DFT results

C3H7N5O6 (space group P-1)
functional: r2SCAN+rVV10
per-atom electron population of the occupied N(2p) states: 3.3
mean energy of the filled nitrogen 2p states measured from the valence band edge: -5.90 eV